We ran r2SCAN on ThSiTe (I4/mmm) and found that its unit cell volume (12 atoms) is 322.9 Å³ and its volume per atom is 26.91 Å³.

When CdO (Fm-3m) is calculated with PBEsol, the unit cell volume is 103.2 Å³ and the number of atoms in the cell is 8.

We ran PET-MAD-S 1.6+D3(BJ) (machine-learned potential) on Zn4SeS3F4 (P1) and found that its unit cell volume is 230.3 Å³ and its number of atoms in the cell is 12.

When Mo2H3 (P-3m1) is calculated with PBE, the unit cell volume (Z = 1) is 38.95 Å³.

When Nb2MnSi3 (P63/mmc) is calculated with r2SCAN, the unit cell volume is 160.7 Å³ and the number of atoms in the cell is 12.

When Y5In3O12 (P1) is calculated with r2SCAN+D3(BJ), the unit cell volume (Z = 1) is 264.1 Å³.

We ran r2SCAN on Rb4Au7Sn2 (R-3m) and found that its unit cell volume (hexagonal axes) is 1187 Å³, its number of atoms in the cell is 39 and its volume per atom is 30.44 Å³.

When SrMg2As2 (I4/mmm) is calculated with r2SCAN, the unit cell volume (10 atoms) is 243.9 Å³ and the volume per atom is 24.39 Å³.

We ran PET-OMat-S (machine-learned potential) on Ta2V3CN4 (Amm2) and found that its unit cell volume is 194.3 Å³ and its number of formula units Z is 2.

We ran PBE on Ga4AsPSb2 (Pm) and found that its unit cell volume is 207.4 Å³ and its number of atoms in the cell is 8.

We ran LDA on Mg3ZnGe2Si2N8 (P1) and found that its unit cell volume is 173.4 Å³ and its number of formula units Z is 1.

When Cs4BeAs2 (R-3m) is calculated with r2SCAN, the unit cell volume (hexagonal axes) is 912.9 Å³, the number of atoms in the cell is 21 and the volume per atom is 43.47 Å³.

We ran PBEsol on ZnAl2Se4 (Fd-3m) and found that its unit cell volume is 1177 Å³, its number of formula units Z is 8 and its volume per atom is 21.01 Å³.

We ran r2SCAN on Fe3Co2Rh (P4/mmm) and found that its unit cell volume is 72.66 Å³, its number of atoms in the cell is 6 and its volume per atom is 12.11 Å³.

We ran SevenNet-l3i5+D3(BJ) (machine-learned potential) on Li2H2OS (Pm) and found that its unit cell volume (Z = 1) is 62.90 Å³ and its volume per atom is 10.48 Å³.

When InO (I4/mmm) is calculated with GAM, the unit cell volume (8 atoms) is 155.9 Å³.

When Zr3CoIr2Sn3 (P-62m) is calculated with r2SCAN, the unit cell volume (Z = 1) is 167.0 Å³.

When V4S7Se (R3m) is calculated with r2SCAN (remark: doubtful), the unit cell volume (hexagonal axes) is 662.9 Å³, the number of formula units Z is 3 and the volume per atom is 18.41 Å³.

We ran r2SCAN+rVV10 on GdReB2 (Pnma) and found that its unit cell volume is 203.5 Å³ and its number of formula units Z is 4.

When CaRhAsF (P4/nmm) is calculated with r2SCAN, the unit cell volume is 132.2 Å³ and the number of atoms in the cell is 8.

When cubic HfO2 is calculated with HSE12, the unit cell volume (12 atoms) is 128.7 Å³ and the volume per atom is 10.73 Å³.

When Pb2MnTeO6 (Fm-3m) is calculated with HSE06 (remark: not the ground state), the unit cell volume (Z = 4) is 530.1 Å³.

When Mg4RhPt2 (R-3m) is calculated with r2SCAN, the unit cell volume (hexagonal axes) is 360.6 Å³, the number of atoms in the cell is 21 and the volume per atom is 17.17 Å³.

We ran HSE06 on La2ZnSi (Pmc21) and found that its unit cell volume is 215.8 Å³ and its number of formula units Z is 2.